With r²SCAN+rVV10, we obtain for K6YZr4Se10 (R-3m) an energy cost of exfoliation per unit area (ΔE_exf) of 34.6 meV/Å^2 and an exfoliation energy without dispersion correction of 29.2 meV/Å^2.

Calculations on HfPSe (P4/nmm) with r²SCAN+rVV10 yield an energy cost of exfoliation per unit area (ΔE_exf) of 26.5 meV/Å^2, an exfoliation energy per atom of 56 meV atom⁻¹, a monolayer DOS at EF of 0.23 per eV per atom, a Φ_monolayer of 4.31 eV and a layer thickness between outermost atomic planes of 6.35 Å.

With r²SCAN+rVV10, we obtain for NiCrSe4 (P2/m) an energy cost of exfoliation per unit area (ΔE_exf) of 27.2 meV/Å^2, an exfoliation energy per atom of 99 meV atom⁻¹, an exfoliation energy of the unrelaxed monolayer of 37.2 meV/Å^2, a monolayer DOS at EF of 0.28 per eV per atom and a Φ_monolayer of 5.76 eV.

Calculations on NdB (Cmcm) with r²SCAN+D4 yield an energy cost of exfoliation per unit area (ΔE_exf) of 85.7 meV/Å^2 and an exfoliation energy without dispersion correction of 76.57 meV/Å^2.

Calculations on MnNb2S6 (C2/m) with r²SCAN+rVV10 yield an energy cost of exfoliation per unit area (ΔE_exf) of 21.5 meV/Å^2, an exfoliation energy per atom of 70 meV atom⁻¹, a depth of the monolayer valence band maximum below the vacuum level of 5.94 eV and a monolayer electron affinity of 5.75 eV.

With r²SCAN+rVV10, we obtain for bismuth(III) oxychloride (P4/nmm) an energy cost of exfoliation per unit area (ΔE_exf) of 25.6 meV/Å^2, an exfoliation energy per atom of 64 meV atom⁻¹ and a depth of the monolayer valence band maximum below the vacuum level of 7.71 eV.

Calculations on La2CoSi (R3m) with r²SCAN+rVV10 yield an energy cost of exfoliation per unit area (ΔE_exf) of 59.3 meV/Å^2, an exfoliation energy per atom of 217 meV atom⁻¹, a monolayer DOS at EF of 0.44 per eV per atom and a Φ_monolayer of 3.00 eV.

With r²SCAN+D4, we obtain for AlTa52Se27 (I4) an energy cost of exfoliation per unit area (ΔE_exf) of 6.6 meV/Å^2 and an exfoliation energy without dispersion correction of 2 meV/Å^2.

Calculations on Ca2PdSi (R3m) with r²SCAN+rVV10 yield an energy cost of exfoliation per unit area (ΔE_exf) of 44.8 meV/Å^2, an exfoliation energy per atom of 171 meV atom⁻¹, a monolayer DOS at EF of 0.49 per eV per atom, a Φ_monolayer of 2.77 eV and a layer thickness between outermost atomic planes of 3.47 Å.

With r²SCAN+rVV10, we obtain for Ca2(O2)Cl2 (C2/m) an energy cost of exfoliation per unit area (ΔE_exf) of 12.3 meV/Å^2, an exfoliation energy per atom of 28 meV atom⁻¹, a depth of the monolayer valence band maximum below the vacuum level of 7.71 eV and a monolayer electron affinity of 4.23 eV.

Calculations on ferrous thiocyanate (C2/m) with r²SCAN+rVV10 yield an energy cost of exfoliation per unit area (ΔE_exf) of 14.6 meV/Å^2 and an exfoliation energy without dispersion correction of 3.43 meV/Å^2.

With r²SCAN+rVV10, we obtain for AgV4S8 (Pm) an energy cost of exfoliation per unit area (ΔE_exf) of 26.0 meV/Å^2, an exfoliation energy per atom of 36 meV atom⁻¹, a monolayer DOS at EF of 0.17 per eV per atom, a work function difference ΔΦ between the two faces of the monolayer of 0.08 eV and a layer thickness between outermost atomic planes of 10.10 Å.